Simulation summary

* YAu2Sb in I4/mmm: r²SCAN energy above the convex hull 128 meV/atom, atomization energy per atom 4.03 eV per atom, DOS at EF 0.35 per eV per atom, unrenormalized Sommerfeld coefficient γ0 3.28 mJ/(mol K²), ρ_calc 11.51 g/cm³, ΔEf with SOC -0.648 eV per atom